Computed values

r2SCAN meta-GGA gives the Ba-Ni-Sn compound BaNi2Sn2 in P4/nmm a width of the photon-energy range with hyperbolic dispersion of 0.00 eV and an interband ε2 averaged over 800–2500 nm of 36.
DFT (PBEsol) gives LaY2Sn in P4mm a density of states within about 0.2 eV of the Fermi energy of 1.090 states/eV per atom, a mean magnitude of the group velocity on the Fermi surface of 2.803 10⁵ m/s, a shear modulus (VRH average) of 24.63 GPa, a modulus of elasticity (Hill average) of 63.59 GPa, a direction-averaged Drude plasma frequency of 3.247 eV and an intraband plasma energy for polarisation parallel to the basal plane of 3.013 eV.
r²SCAN + spin-orbit coupling gives holes in Rb2TiSi3O9 in P63/m a S at carrier concentration 1e+18 cm⁻³ and T = 300 K of 751 uV/K, a S at carrier concentration 1e+19 cm⁻³ and T = 300 K of 553 uV/K, a S at carrier concentration 1e+20 cm⁻³ and T = 300 K of 355 uV/K and a S at carrier concentration 1e+21 cm⁻³ and T = 300 K of 167 uV/K.
r²SCAN+rVV10 predicts that the mercury cadmium telluride Hg3CdTe4 in P-43m has a computed Eg of 0.0 eV.
r²SCAN+rVV10 with HSE06 band edges gives rhombohedral RbDyO2(10-14) grown on cubic Bi2Sn2O7(110) (remark: 4f levels left out) a valence band offset (RbDyO2 relative to Bi2Sn2O7) of 0.42 eV.
r²SCAN+rVV10 predicts that Fm-3m LaS(100) on Ia-3 Tm2O3(110) (remark: this method failed a lab check: work of separation) has a work of separation of 0.96 J/m².
r²SCAN+rVV10 shifted to the HSE06 gap gives Na4PoS in I41/amd a computed onset energy in excess of the band gap Eg of 0.10 eV, a direct absorption edge (α = 10 μm⁻¹) of 3.40 eV, a direct absorption coefficient at 589 nm of 0.00 per μm and an ideal solar cell efficiency for a 0.5 μm thick absorber with direct absorption only of 13.2 %.
r²SCAN+rVV10 gives PtTa2Se4S2 in C2/m a magnitude of the S quadrupole coupling constant of 12.5 MHz and a maximum sulfur nuclear quadrupole resonance (NQR) frequency of 6.84 MHz.
r2SCAN meta-GGA gives CsKCl2O8 in R-3m a G of 6.2 GPa, an E-modulus of 16.6 GPa, a Poisson's ratio of 0.33, a calculated density of 2.99 g/cc, a bulk modulus of 16.1 GPa and a universal anisotropy index A^U of 2.6.
rSCAN predicts that a neutral W vacancy (site 3 of 3) in VW3Se8 in Pmm2 (24-atom cell) (remark: doubtful) has a total spin magnetic moment of the cell of 3.559 μ_B.
r2SCAN meta-GGA predicts that the 119Sn Mössbauer spectrum of Ti-Ru-Sn compound Ti4Ru5Sn in P4/mmm has a Sn Mössbauer shift δ (w.r.t. CaSnO3 or SnO2) of 1.20 mm/s, a Mössbauer quadrupole splitting of tin of 0.60 mm/s, a tin electric field gradient (Vzz) of -7.25 ×10²¹ V/m² and an asymmetry parameter η of the Sn EFG tensor of 0.00.
r²SCAN with HSE06 band edges gives a Cl dopant on a Se site in Cu3PSe4 in Pmn21 (4b position, fractional coordinates 0.24, 0.66, 0.62, optimal growth conditions for forming the defect) a defect formation energy of the -1 charge state for EF at the valence band edge of 1.36 eV.
HSE06 + spin-orbit coupling gives electrons in barium scandium oxide Ba2Sc2O5 in Pbam a S at carrier concentration 1e+18 cm⁻³ and T = 600 K of -618 uV/K, a S at carrier concentration 1e+19 cm⁻³ and T = 600 K of -421 uV/K, a S at carrier concentration 1e+20 cm⁻³ and T = 600 K of -233 uV/K and a S at carrier concentration 1e+21 cm⁻³ and T = 600 K of -82 uV/K.
a dielectric-dependent hybrid + spin-orbit coupling gives a β-Al1.25In0.25Ga0.5O3/β-Ga0.75Al1.25O3 heterostructure grown on β-Ga0.75Al1.25O3(001) a conduction band offset (β-Ga0.75Al1.25O3 relative to β-Al1.25In0.25Ga0.5O3) of 0.562 eV, a computed bandgap of β-Al1.25In0.25Ga0.5O3 of 6.085 eV and a computed bandgap of β-Ga0.75Al1.25O3 of 6.701 eV.
r²SCAN+U predicts that CoGeRuO6 in P-31c has a magnetic moment of 0.1 μ_B/atom.
HSE06 + spin-orbit coupling gives holes in Al2Mg2Te2Se3 in P-3m1 a S at carrier concentration 1e+18 cm⁻³ and T = 900 K of 691 uV/K, a S at carrier concentration 1e+19 cm⁻³ and T = 900 K of 494 uV/K, a S at carrier concentration 1e+20 cm⁻³ and T = 900 K of 304 uV/K and a S at carrier concentration 1e+21 cm⁻³ and T = 900 K of 141 uV/K.
r2SCAN meta-GGA predicts that CaO3 in Aea2 (remark: signs depend on the cell's orientation) has a piezoelectric constant e15 of 0.26 C/m², a piezoelectric constant e24 of 0.31 C/m², a piezoelectric constant e31 of 0.37 C/m², a piezoelectric constant e32 of 0.53 C/m² and a piezoelectric constant e33 of -0.71 C/m².
r2SCAN meta-GGA gives the Ca-Ir-Ga compound CaIrGa3 in I4mm a width of the photon-energy range with hyperbolic dispersion of 0.00 eV and an interband ε2 averaged over 800–2500 nm of 38.
r²SCAN+U gives PbCu3V2O8Cl2 in Ibam a Curie–Weiss temperature of -23 K.
r²SCAN+rVV10 gives C11H11NO4 in P21 an average volume per atom of 9 A^3/atom.
r²SCAN + spin-orbit coupling gives the Co-Ir compound CoIr in R-3m an orbital magnetic moment of cobalt with spins along c of 0.102 μ_B.
r2SCAN meta-GGA predicts that the strontium palladium antimonide SrPd5Sb3 in Cmcm has an ε2 at 0.5 eV excluding the intraband (Drude) term of 64, an ε2 at 0.75 eV excluding the intraband (Drude) term of 49, an ε2 at 1 eV excluding the intraband (Drude) term of 40, an ε2 at 1.25 eV excluding the intraband (Drude) term of 29, an ε2 at 1.5 eV excluding the intraband (Drude) term of 22 and an ε2 at 2 eV excluding the intraband (Drude) term of 13.
r2SCAN meta-GGA predicts that the V-Mo-Sn compound V4Mo3Sn in P4/mmm has a perceptual lightness L* of 80, a CIE a* of 1, a CIE 1976 b* coordinate of 0.00 and a chroma C* of 1.
r2SCAN meta-GGA gives Ba2NiTeO6 in Fm-3m (remark: not the ground state) a minimum optical phonon frequency ω_min at the Γ point (imaginary modes negative) of 127.6 1/cm.
r2SCAN meta-GGA gives MgMnAl9 in P63/mmc a ⟨V_Bader⟩(Mg) of 10.0 Å^3, a ⟨V_Bader⟩(Mn) of 30.6 Å^3 and a ⟨V_Bader⟩(Al) of 16.9 Å^3.
r2SCAN meta-GGA predicts that the calcium copper germanide CaCuGe in P-6m2 has a magnitude of the Cu quadrupole coupling constant of 48.3 MHz, a maximum copper nuclear quadrupole resonance (NQR) frequency of 24.2 MHz, a germanium electric field gradient (Vzz) of 12.4 ×10²¹ V/m², an asymmetry parameter η of the Ge EFG tensor of 0.00, a magnitude of the Ge quadrupole coupling constant of 58.9 MHz and a maximum germanium nuclear quadrupole resonance (NQR) frequency of 9.82 MHz.
r²SCAN+rVV10 predicts that Fd-3m SrPd2(111) on P63/mmc GaSe(0001) has a shortest distance across the interface of 2.44 angstrom and an interface dipole Δ of -0.98 eV.
r2SCAN meta-GGA predicts that Zr4GeC2Sb in P-6m2 has a width of the photon-energy range with hyperbolic dispersion of 0.00 eV and an interband ε2 averaged over 800–2500 nm of 32.
r²SCAN+rVV10 predicts that a-Ge–As–Te–Se (25 at.% Ge, 14 at.% As, 33 at.% Te and 28 at.% Se) (remark: a learned potential made the glass) has a clamped-ion relative permittivity of 10.7 and a static dielectric constant of 16.5.
r2SCAN meta-GGA predicts that CaZnGaSi5As2 in P-3m1 (temperature: 300) has a lattice thermal conductivity along the c axis at 300 K (BTE, r2SCAN) of 3.02 W/mK.
HSE06 hybrid DFT predicts that the (101) face of In-Sn compound In4Sn in P4/nbm (9.2 Å thick layer) has a computed Eg of 0.0 eV.
optB88-vdW predicts that Ga2ZnCuZr2Hf2 in R-3m (periodic 2/2 multilayer) (remark: doubtful: it includes the strain energy of another functional's geometry) has an E_form of -0.3 eV atom⁻¹.